Calculated properties

Calculations on Tl6La4TiTa4O21 in P4/m with r2SCAN yield a conventional cell volume of 675.7 Å³ and a number of atoms in the cell of 36.

With r2SCAN, we obtain for K2V2O5 in Pbam a conventional cell volume of 274.9 Å³ and a number of atoms in the cell of 18.

Calculations on AuSnSb in F-43m with HISS+SOC yield a conventional cell volume (12 atoms) of 308.5 Å³.

With r²SCAN+rVV10, we obtain for Na2O2·2H2O in C2/m a conventional cell volume of 170.0 Å³ and a number of atoms in the cell of 20.

With PET-MAD-S 1.6 (machine-learned potential), we obtain for InGaTe2 in R-3m a conventional cell volume (hexagonal axes, 12 atoms) of 332.8 Å³.

Calculations on In2TiO5 in Pnma with r²SCANh yield a conventional cell volume (Z = 4) of 377.0 Å³ and a volume per atom of 11.78 Å³.

Calculations on NaCaHgAlS4 in Pc with PBEsol yield a conventional cell volume of 350.1 Å³ and a number of formula units Z of 2.

With HISS+SOC, we obtain for Zr8AgAuIn2 in C2/m a conventional cell volume of 523.3 Å³ and a number of atoms in the cell of 24.

Calculations on FeScF6 in R-3 with r²SCAN+U yield a conventional cell volume (hexagonal axes, Z = 3) of 335.0 Å³.

Calculations on WGeSi in Ibam with PBEsol yield a conventional cell volume of 339.6 Å³, a number of atoms in the cell of 24 and a volume per atom of 14.15 Å³.

Calculations on Cr23C6-type Fe23B6 in Fm-3m with r2SCAN yield a conventional cell volume of 1213 Å³ and a number of atoms in the cell of 116.

Calculations on silver zinc tin sulfide in Pmn21 with r²SCAN+D3(BJ)-ATM yield a conventional cell volume of 362.6 Å³ and a number of atoms in the cell of 16.

Calculations on Hf3Pt in Pm-3n with r²SCAN+rVV10 yield a conventional cell volume (8 atoms) of 153.7 Å³.

Calculations on rock-salt calcium selenide in Fm-3m with r²SCAN+rVV10 yield a conventional cell volume (8 atoms) of 206.2 Å³ and a volume per atom of 25.78 Å³.

With LDA, we obtain for α-cobalt in P63/mmc a conventional cell volume (2 atoms) of 20.29 Å³.

With LDA, we obtain for hexagonal diamond Si in P63/mmc a conventional cell volume (4 atoms) of 78.22 Å³.

With HSE06, we obtain for LaBi7Ti6O24 in P1 a conventional cell volume of 491.7 Å³ and a number of atoms in the cell of 38.

Calculations on Cu2Al2SeTe3 in C2 with HSE06 yield a conventional cell volume of 418.4 Å³, a number of formula units Z of 2 and a volume per atom of 26.15 Å³.

Calculations on δ′-niobium nitride in P63/mmc with PBEsol yield a conventional cell volume (4 atoms) of 41.49 Å³.

Calculations on LaPrS3 in Pnma with r2SCAN yield a conventional cell volume of 497.0 Å³, a number of formula units Z of 4 and a volume per atom of 24.85 Å³.

With r²SCAN+rVV10, we obtain for Y2NPo in R-3m a conventional cell volume (hexagonal axes, Z = 3) of 259.9 Å³ and a volume per atom of 21.66 Å³.

Calculations on lead sesquioxide in P21/c with r²SCAN+rVV10 yield a conventional cell volume (20 atoms) of 306.8 Å³.

Calculations on Ca2LaSbO6 in P21/c with r2SCAN yield a conventional cell volume of 280.7 Å³ and a number of formula units Z of 2.

With LDA, we obtain for Cs2Ag2TiSe4 in P42/mcm a conventional cell volume of 507.7 Å³ and a number of formula units Z of 2.